First-principles data

## Al10MoW (P312)
EAM (force field) results
cell volume: 203.7 Å³
number of formula units Z: 1

## W4MoTa3 (Cmmm)
r2SCAN+D3(BJ)-ATM results
unit cell volume (Z = 2): 262.4 Å³

## Ti4Ag (I4/mmm)
r2SCAN meta-GGA results
conventional cell volume (Z = 2): 171.9 Å³

## OsFrF6 (R-3m)
r2SCAN meta-GGA results
unit-cell volume (hexagonal axes, 24 atoms): 471.6 Å³
volume per atom: 19.65 Å³

## K3NbO2Se2 (Fmm2)
rMS-RPBEl results
unit cell volume (32 atoms): 1064 Å³

## Al2InP2As (I-4m2)
DFT (PBEsol) results
cell volume (12 atoms): 273.3 Å³

## La2Ni2I (P-6m2)
r2SCAN meta-GGA results
unit cell volume (5 atoms): 130.6 Å³

## Ir2GaHf (Fm-3m)
OFR2 results
volume of the conventional unit cell: 247.8 Å³
number of atoms in the cell: 16